Computed values

When Ba2YTaO6 (space group I4/m, No. 87) is calculated with an optimally tuned hybrid (PBE-based), the tuned percentage of short-range HF exchange is 24.8 % and the spread of the WF selected for tuning is 1.60 Å².